Computed values

We ran PET-OMat-S (machine-learned potential) on diamond-cubic Ge in Fd-3m and found that its polycrystalline shear modulus in the Voigt-Reuss-Hill approximation is 41.73 GPa, its Hill-averaged Young's modulus is 100.1 GPa, its C11 is 95.86 GPa, its C12 is 35.36 GPa, its C44 is 51.77 GPa and its polycrystalline Poisson's ratio ν (Hill average) is 0.200. As measured, it has a shear modulus of 54.6 GPa, a Young's modulus of 136 GPa (diamond, isotropic polycrystal average), a C11 of 129 GPa (diamond), a C12 of 48.8 GPa (diamond structure, elastic wave velocity), a C44 of 66.7 GPa (diamond, 298 K) and a Poisson's ratio of 0.278 (close to -s12/s11, cube-axis value). When Nb4AlC2S in P-6m2 is calculated with r2SCAN, the formation enthalpy is -0.8 eV/atom. When CuAlGeS4 in I-4 (T/K = 600) is calculated with r2SCAN, the percentage ratio of third-order to harmonic forces under classical thermal sampling is 25, the percent of heat-carrying phonon scattering due to four-phonon processes is 19 and the coherences' conductivity κC as a percentage of total lattice thermal conductivity is 3. We ran HSE06 + spin-orbit coupling on the InxGa1−xAs (x = 0.4375)/In0.5625Ga0.4375As0.9375P0.0625 heterojunction, (001) orientation, at the in-plane lattice constant of InP and found that its band offset CBM(In0.5625Ga0.4375As0.9375P0.0625) − CBM(In0.4375Ga0.5625As) is -0.011 eV, its band offset VBM(In0.4375Ga0.5625As) − VBM(In0.5625Ga0.4375As0.9375P0.0625) is 0.043 eV, its calculated energy gap of In0.4375Ga0.5625As is 0.627 eV and its calculated energy gap of In0.5625Ga0.4375As0.9375P0.0625 is 0.659 eV. We ran r2SCAN on TiTa2W3 in P4/mmm and found that its partial DOS of Ti 3d states at EF per eV and Ti atom is 1.10, its partial DOS of Ta 5d states at EF per eV and Ta atom is 0.59 and its partial DOS of W 5d states at EF per eV and W atom is 1.03. When MgSn4 in P2_1/c is calculated with r2SCAN, the D(EF) with spin-orbit interaction is 0.36 per eV per atom. We ran r2SCAN+U shifted to the HSE06 gap on Cs3U2Ge2O11 in P21/c and found that its refractive index at 589 nm for light polarized at 7° to a is 1.79, its refractive index at 589 nm for light polarized along b is 1.79 and its RI at 589 nm (close to the ab-plane normal) is 1.83. We ran r2SCAN+rVV10 on Y8PTe4S3 in R-3m and found that its average Bader charge of Y is 1.68 e, its average Bader charge of P is -2.25 e, its average Bader charge of Te is -1.43 e and its average Bader charge of S is -1.82 e. When PtGe2 in Fm-3m (constrained to the PtSn2 lattice) is calculated with HSE06, the softest optical mode frequency at q = 0 (negative if unstable) is 85.34 cm⁻¹. We ran r2SCAN + spin-orbit coupling on marcasite FeTe2 in Pnnm (remark: The undoped crystal's own electrons and holes change the coefficient by 10 μV/K or more up to 10¹⁹ per cm³ at 600 K and up to 10²⁰ at 900 K, and the second set's often at heavier doping and lower temperature too. Those values hang on the gap, and on giving electrons and holes the same relaxation time. r2SCAN usually makes a gap too narrow) and found that its Seebeck coefficient α at room temperature without doping is 414 μV K⁻¹, its Seebeck coefficient α at 600 K without doping is 172 μV K⁻¹ and its Seebeck coefficient α at 900 K without doping is 62 μV K⁻¹. When Li vacancy in LiBO2 in I-42d is calculated with HSE06, the (−1/0) CTL above the VBM is 0.98 eV and the (−1/0) CTL below the CBM is 8.23 eV. When BaHgO2 in R-3m (at 300 K) is calculated with r2SCAN, the median mean free path (MFP) of heat-conducting phonons is 65 nm, the median speed of heat-carrying phonons is 1.8 km/s and the τ_median of heat-conducting phonons is 36 ps.